orthorhombic La2LuSbO7 (No. 74) was studied in r²SCAN with spin–orbit coupling, where its r2SCAN gap with the coupling equals 3.04 eV. Within r²SCAN+U, monoclinic Y2FeCrO6 (yttrium iron chromium oxide) (No. 14) is found to have an effective density of valence states at 300 K of 2.4e+20 per cm³, a distance to the next valence band of its spin of 0.00 eV and a distance to the valence top of the other spin of 0.68 eV. Within r²SCAN, orthorhombic Ca4MnN4 (calcium manganese nitride) (No. 62) is found to have an electrons per atom (filled shells, Mn 3d) of 5.3, a band centre from the valence band top (filled shells, Mn 3d) of -3.23 eV, an electrons per atom (filled shells, N 2p) of 4.5 and a band centre from the valence band top (filled shells, N 2p) of -2.53 eV. A dilute Ag solute in SrRuO3 (Pnma) was studied in r²SCAN (remark: it replaces Sr), where its heat of solution at saturation equals 0.81 eV and its change of volume equals -4.0 Å³ per solute atom. Within r²SCAN, orthorhombic intermetallic Zr6Co2Rh (No. 71) is found to have a permittivity at 633 nm (ε1) of -0.27 and a permittivity at 633 nm (ε2) of 27. The (111) surface of NpH2 (Fm-3m) (14.8 Å film) was studied in PBEsol+SOC (remark: not the ground state; doubtful: differences from other cells or methods may come from unequal k-meshes, smearings or other settings), where its density of states within about 0.2 eV of the Fermi level equals 1.439 states/eV per atom, its largest spin moment on one atom equals 3.502 μB and its largest orbital moment on one atom, in size equals 2.896 μB. Within r²SCAN, orthorhombic Cu3Si (copper silicide) (No. 44) is found to have a plasma energy of 7.3 eV, a root mean square Fermi speed of 1.00 ×10⁶ m/s, a states of both spins at Fermi level of 0.24 per eV per atom, an electron phonon coupling lambda of 0.29, a transport electron phonon coupling of 0.31 and a phonon energy below which half of the transport coupling lies of 19 meV. orthorhombic NiRhO4 (nickel rhodium oxide) (No. 65) was studied in r²SCAN+U, where its interband ε2 (0.5 eV) equals 18, its interband ε2 (0.75 eV) equals 21, its interband ε2 (1 eV) equals 24, its interband ε2 (1.25 eV) equals 21, its interband ε2 (1.5 eV) equals 18 and its interband ε2 (2 eV) equals 10. CaMgBi2 (P4/nmm) was studied in r²SCAN+rVV10, where its bulk modulus equals 37 GPa. BaNb2F12 (P1) was studied in r²SCAN shifted to the HSE06 gap, where its refractive index at long wavelengths equals 1.53, its electronic permittivity equals 2.33, its refractive index at 589 nm equals 1.54, its birefringence at long wavelengths equals 0.040, its birefringence at 589 nm equals 0.042 and its Abbe number equals 57. Within HSE06 with spin–orbit coupling, holes in orthorhombic Cu3TaTe2Se2 (No. 35) is found to have a Seebeck coefficient at 300 K (doping 1e+18 per cm³) of 391 μV/K, a Seebeck coefficient at 300 K (doping 1e+19 per cm³) of 201 μV/K, a Seebeck coefficient at 300 K (doping 1e+20 per cm³) of 65 μV/K and a Seebeck coefficient at 300 K (doping 1e+21 per cm³) of 40 μV/K. Within AM05, orthorhombic intermetallic SrZnHgAl2 (No. 63) is found to have a volume of 21.5 Å³/atom. hexagonal intermetallic BaCuBi (No. 194) was studied in MACE-MPA-0 (machine-learned potential), where its bulk modulus equals 39 GPa. HfNb2O7 (Pa-3) was studied in HSE06, where its theoretical band gap equals 5.32 eV. Rh3P2 (P-4m2) was studied in optPBE-vdW, where its volume equals 14.3 Å³/atom. Within r²SCAN, tetragonal ordered Ga0.75Al0.25N (No. 121) (ε_biax = -1.2% in the (001) plane) is found to have a strain normal to the (001) plane of 1.292 %.